First-principles data

compound, space group, system, method, rate at which polar phonons scatter electrons in the pure crystal at 900 K [per ps], Seebeck coefficient with 10¹⁹ electrons per cm³ at 900 K by AMSET [μV/K]
rhombohedral Ge2TeSe, "R3m, #160", "temperature: 900, bands: hse06, carriers: electrons, doping: 19", "AMSET without the carriers' screening of phonons (r²SCAN's bands fitted to HSE06's, with spin-orbit coupling)", 58.0, -343